Calculated properties

With DD-RSH-CAM with spin-orbit coupling, we obtain for ZnBe3Te4 [I-42m] a calculated band gap of 2.64 eV.

Calculations on Al2 Ga3 Y1 [P3̄m1] with DFT (r2SCAN) yield a bulk modulus of 78 GPa.

With DFT (r2SCAN), we obtain for La6Al2Ge [P-62m] an energy of formation of -0.43 eV/atom.

With DFT (r2SCAN), we obtain for Ir3 Lu5 [P6₃/mcm] an interband ε2 (3 eV) of 16 and an interband ε2 (5 eV) of 6.9.

With r2SCAN+rVV10, we obtain for Fr2 I4 Yb1 [I4/mmm] a nearest neighbours (Yb–I) of 3.03 Å and a nearest neighbours (Fr–I) of 3.85 Å.

With DFT (r2SCAN), we obtain for Ni3Pt4Ga2 [C2/m] a plasma frequency of 4.39 eV, a rms Fermi velocity of 3.73 ×10⁵ m/s, a resistivity times mean free path of 12.9 ×10⁻¹⁶ Ω m², a lowest plasma frequency of 4.04 eV, a highest plasma frequency of 4.89 eV and a resistivity times mean free path along best axis of 12.1 ×10⁻¹⁶ Ω m².

With TPSSh, we obtain for O2 Si1 [P6₃22] a calculated band gap of 6.83 eV. In the lab, O2 Si1 (phase not stated) shows a band gap of 9.0 eV (indirect).

Calculations on a two-dimensional (2D) nanosheet of Hf1 S2 with DFT (r2SCAN) yield a calculated band gap of 1.70 eV.

With DFT (r2SCAN), we obtain for Mg1 Pd1 Sc1 Zn1 [F4̄3m] a bulk modulus of 92 GPa.

Calculations on VIrRhZn [Imm2] with PBEsol+DMFT yield a largest lasting moment of a d shell in the paramagnet of 0.214 μB, a largest instantaneous moment of a d shell of 1.783 μB and a mass enhancement of the quasiparticles of 1.199.

With r2SCAN+U, we obtain for Ba3CoSn2O9 [P-3m1] a bulk modulus of 154 GPa.

Calculations on the Mg_{La} defect in Al2 La4 O9 [P2₁/c] (4e (0.47, 0.58, 0.19)) with r2SCAN with HSE06 band edges yield a transition level above valence band (0/-1) of 1.36 eV and a transition level below conduction band (0/-1) of 4.35 eV.

With r2SCAN+rVV10, we obtain for the cubic Xe(100)/cubic PbTe(100) interface a work of separation of 0.162 J/m², a shortest distance across of 4.00 Å and an interface dipole of -0.214 eV.

With r2SCAN+U, we obtain for Mn1 O8 Sc2 U1 [Cmmm] a sizes of spin moments (with spin-orbit coupling, Mn) of 2.62 μB.

With r2SCAN+rVV10, we obtain for amorphous Si76Al24 oxynitride with 16% N (remark: a learned potential made the glass) a density of 2.61 g/cm³.

Calculations on Ga1 Ge1 Sc1 [Cmcm] with DFT (PBEsol) yield an energy of formation of -0.60 eV/atom.

With r2SCAN shifted to the HSE06 gap, we obtain for Bi2 O6 Ti1 Zn1 [Amm2] a refractive index at 589 nm (along a) of 2.37, a refractive index at 589 nm (along b) of 2.33 and a refractive index at 589 nm (along c) of 2.17.

With MACE-MPA-0 (machine-learned potential), we obtain for the (100) surface of Au1 Cu2 Mg1 [I4/mmm] (slab thickness = 5.8 Å) a surface energy of 1.05 J/m2.

Calculations on Ba2 H6 Pd1 [Cmce] with DFT (r2SCAN) yield a mean electron mass of 0.52 m_e.

Calculations on Ga2 Na5 [R3̄m] with SevenNet-0 (machine-learned potential) (remark: without LO-TO splitting) yield a top optical phonon of 150 cm-1.

With r2SCAN+rVV10 shifted to the HSE06 gap, we obtain for Br6 In1 K3 Na2 [C2/m] a refractive index at 589 nm (along b) of 1.82, a refractive index at 589 nm (at 34° from a) of 1.82 and a refractive index at 589 nm (at 46° from c) of 1.84.

With hybrid DFT (HSE06), we obtain for Cu1 Mg3 Y3 Zn2 [P6̄2m] a calculated band gap of 0.00 eV.

Calculations on Fe2 Mg3 O5 [P1̄] with r2SCAN+U yield a mean electron mass of 0.40 m_e.

Calculations on Ag2 Ge1 Mg1 Te4 [I4̄2m] with r2SCAN+rVV10 yield a nearest neighbours (Ge–Te) of 2.61 Å, a nearest neighbours (Ag–Te) of 2.75 Å and a nearest neighbours (Mg–Te) of 2.83 Å.